Q: What does r²SCAN+U give for Rb2Ti2O5 in C2/m, no. 12?
A: The volume of the unit cell is 300.1 Å³, the number of atoms in the cell is 18 and the volume per atom is 16.67 Å³.

Task: estimate the r²SCAN result for Y2Ge2O7 in C2/m, no. 12.
Answer: volume of the conventional unit cell (22 atoms) 310.1 Å³ and volume per atom 14.10 Å³

Task: estimate the r²SCAN+rVV10 result for PtTeS in P3m1.
Answer: volume of the unit cell 62.88 Å³ and number of formula units Z 1

Task: estimate the r²SCAN+rVV10 result for InUI6 in C2/m.
Answer: conventional cell volume 667.7 Å³ and number of atoms in the cell 16

Q: What does rVV10 give for ScSiSe3 in R-3?
A: The conventional cell volume (hexagonal axes) is 745.2 Å³ and the number of atoms in the cell is 30.

Q: What does vdW-DF2 give for YScGe2 in Pm, no. 6?
A: The unit cell volume (4 atoms) is 91.06 Å³ and the volume per atom is 22.77 Å³.

Task: estimate the r²SCAN+rVV10 result for SrInAlSe4 in P4/nbm, no. 125.
Answer: unit cell volume (14 atoms) 396.1 Å³

Q: What does r²SCAN+rVV10 give for PtIrBr7 in Fddd, no. 70?
A: The unit cell volume (144 atoms) is 3889 Å³.

Q: What does LDA give for In3PAs2 in Imm2, no. 44?
A: The cell volume V is 317.4 Å³ and the number of atoms in the cell is 12.

Q: What does r²SCAN+U give for Li5VO2F4 in P-3m1, no. 164?
A: The unit-cell volume is 100.3 Å³ and the number of formula units Z is 1.

Q: What does r²SCAN give for BaCuSn3 in I4mm, no. 107?
A: The cell volume (10 atoms) is 269.2 Å³.

Task: estimate the PET-OMat-S (machine-learned potential) result for Ni3Ga2Sn2 in C2/m, no. 12.
Answer: cell volume V 232.6 Å³ and number of formula units Z 2